r²SCAN gives tetragonal MgPd<sub>7</sub>Sb<sub>2</sub>As<sub>2</sub> [#139] a field gradient Vzz (Mg) of 0.12 ×10²¹ V/m², a field gradient's asymmetry (Mg) of 0.00, a quadrupole coupling size (Mg) of 0.592 MHz, a highest NQR line (Mg) of 0.177 MHz, a field gradient Vzz (Sb) of -7.68 ×10²¹ V/m² and a field gradient's asymmetry (Sb) of 0.00.
r²SCAN gives Hf2Ni2Sn [P4/mbm] a volume of 16.7 Å³ per atom.
r2SCAN+rVV10 predicts that triclinic CsSb<sub>2</sub>Se<sub>4</sub> [#2] has an elastic constant (C24) of 3.8 GPa, an elastic constant (C25) of 1.8 GPa, an elastic constant (C26) of -1.7 GPa, an elastic constant (C34) of -8.5 GPa, an elastic constant (C35) of 7.1 GPa and an elastic constant (C36) of -0.8 GPa.
rVV10 gives hexagonal C<sub>6</sub>N<sub>6</sub>O<sub>3</sub> [#176] (P = 4 GPa) a lowest optical phonon at the zone centre (negative if imaginary) of 84.97 cm⁻¹.
HSE06 predicts that the O–Hf complex (O<sub>i</sub>–Hf<sub>Si</sub>) in β-Si<sub>3</sub>N<sub>4</sub> has a metastable transition level above valence band (0/-1) of 2.63 eV, a metastable transition level below conduction band (0/-1) of 3.14 eV, a metastable transition level above valence band (-1/-2) of 2.04 eV and a metastable transition level below conduction band (-1/-2) of 3.73 eV.
r2SCAN+rVV10 gives hexagonal YInSeS [#187] an elastic constant (C11) of 78.1 GPa, an elastic constant (C12) of 27.6 GPa, an elastic constant (C13) of 27.8 GPa, an elastic constant (C33) of 88.6 GPa and an elastic constant (C44) of 23.0 GPa.
r2SCAN+rVV10 gives rhombohedral NaLiCa<sub>2</sub>Cl<sub>6</sub> [#146] a field gradient Vzz (Na) of 0.185 ×10²¹ V/m², a field gradient's asymmetry (Na) of 0.00, a quadrupole coupling size (Na) of 0.466 MHz, a highest NQR line (Na) of 0.233 MHz, a field gradient Vzz (Li) of 0.009 ×10²¹ V/m² and a field gradient's asymmetry (Li) of 0.00.
r2SCAN+U+rVV10 predicts that monoclinic Mn(NH<sub>3</sub>)<sub>2</sub>I<sub>2</sub> [#12] has a field gradient Vzz (Mn) of -10.1 ×10²¹ V/m², a field gradient's asymmetry (Mn) of 0.02, a quadrupole coupling size (Mn) of 80.5 MHz, a highest NQR line (Mn) of 24.1 MHz, a field gradient Vzz (N) of -5.58 ×10²¹ V/m² and a field gradient's asymmetry (N) of 0.03.
r²SCAN predicts that a neutral S-site vacancy in hexagonal La<sub>3</sub>CuGeS<sub>7</sub> [#173] (S-rich growth conditions, 6c site at fractional coordinates (0.11, 0.59, 0.73)) has a unrelaxed formation energy of 2.70 eV and a change of net moment of 0.0 μB.
r²SCAN predicts that monoclinic Ti<sub>2</sub>NbIn<sub>2</sub> [#12] has a quadrupole coupling size (Nb) of 45.4 MHz, a highest NQR line (Nb) of 6.99 MHz, a field gradient Vzz (In) of -14.6 ×10²¹ V/m², a field gradient's asymmetry (In) of 0.24, a quadrupole coupling size (In) of 273 MHz and a highest NQR line (In) of 45.3 MHz.
r2SCAN+rVV10 shifted to the HSE06 gap predicts that orthorhombic NpTeCl [#59] has a computed onset above band gap of 0.11 eV, an onset of direct absorption at 10 per μm of 2.60 eV, a direct absorption at 589 nm of 0.00 per μm and an efficiency of an ideal solar cell 0.5 μm thick by direct absorption of 17.6 %.
r2SCAN shifted to the HSE06 gap gives tetragonal LaAc<sub>4</sub>N<sub>5</sub> [#79] a computed onset above band gap of 0.33 eV, an onset of direct absorption at 10 per μm of 2.74 eV, a direct absorption at 589 nm of 3.6 per μm and an efficiency of an ideal solar cell 0.5 μm thick by direct absorption of 18.9 %.
r2SCAN+U gives triclinic FeSn<sub>2</sub>V<sub>3</sub>(PO<sub>4</sub>)<sub>6</sub> [#1] an elastic constant (C44) of 49.7 GPa, an elastic constant (C55) of 51.7 GPa, an elastic constant (C66) of 51.3 GPa, an elastic constant (C14) of 5.9 GPa, an elastic constant (C15) of -2.1 GPa and an elastic constant (C16) of -0.8 GPa.
r2SCAN+rVV10 gives RbAmTe4 [P4/nbm] an electrons per atom (filled shells, Rb 4p) of 6.0, a band centre from the Fermi level (filled shells, Rb 4p) of -11.32 eV, an electrons per atom (filled shells, Am 6d) of 2.0, an electrons per atom (filled shells, Am 5f) of 6.6, a band centre from the Fermi level (filled shells, Am 5f) of -0.54 eV and an electrons per atom (filled shells, Te 5s) of 1.8.
r²SCAN predicts that AuSb(PO4)2 [C2/m] has an electrons per atom (filled shells, P 3p) of 1.0, a band centre from the valence band top (filled shells, P 3p) of -6.91 eV, an electrons per atom (filled shells, O 2p) of 4.9 and a band centre from the valence band top (filled shells, O 2p) of -4.61 eV.
PBEsol predicts that the (100) surface of Zr3HgO [Pm-3m] has a surface energy of 1.59 J/m².
r2SCAN+rVV10 predicts that monoclinic Cs<sub>2</sub>SeS<sub>4</sub> [#12] has a field gradient Vzz (Cs) of -6.55 ×10²¹ V/m², a field gradient's asymmetry (Cs) of 0.11, a quadrupole coupling size (Cs) of 0.543 MHz, a highest NQR line (Cs) of 0.116 MHz, a field gradient Vzz (Se) of -69.0 ×10²¹ V/m² and a field gradient's asymmetry (Se) of 0.09.
r2SCAN with HSE06 band edges gives a Te-site vacancy in trigonal In<sub>2</sub>TeO<sub>6</sub> [#150] (Wyckoff 1a (0, 0, 0), at the chemical potential limit that most favors the defect) a formation energy with Fermi level at valence band top (charge +1) of 7.86 eV, a formation energy with Fermi level at valence band top (charge 0) of 10.11 eV, a formation energy with Fermi level at valence band top (charge -1) of 12.81 eV, a formation energy with Fermi level at valence band top (charge -2) of 15.35 eV, a formation energy with Fermi level at valence band top (charge -3) of 18.38 eV and a formation energy with Fermi level at valence band top (charge -4) of 21.77 eV.
r2SCAN+rVV10 predicts that tetragonal HgInAlTe<sub>4</sub> [#82] has a mean Bader basin volume (Hg) of 29.0 Å³, a mean Bader basin volume (In) of 24.4 Å³, a mean Bader basin volume (Al) of 8.6 Å³ and a mean Bader basin volume (Te) of 43.0 Å³.
r2SCAN+rVV10 with HSE06 band edges predicts that the Mg<sub>3</sub>Sb<sub>2</sub>(0001)/Si(111) interface has a valence offset (film less substrate) of 0.47 eV.
r²SCAN predicts that orthorhombic Sc<sub>3</sub>Bi<sub>2</sub>Se [#70] has a formation energy of -1.13 eV per atom.
r2SCAN+rVV10 with HSE06 band edges predicts that Sb vacancy in LaSbS2Br2 [P21/c] (site 4e at 0.23 0.66 0.95) has an emission width at 300 K (electron capture at charge +1) of 0.54 eV.
r2SCAN+U predicts that Li3Cu2HP4O14 [P-1] has a mean Bader basin volume (Li) of 3.2 Å³, a mean Bader basin volume (Cu) of 10.9 Å³, a mean Bader basin volume (H) of 1.0 Å³, a mean Bader basin volume (P) of 2.8 Å³ and a mean Bader basin volume (O) of 15.8 Å³.
GAM predicts that delafossite YCuO<sub>2</sub> [#166] has a computed widest gap near the Fermi level of 2.807 eV and a computed gap between filled and empty levels of 2.807 eV. When YCuO2 (phase not stated) is measured, the optical gap is 3.5 eV.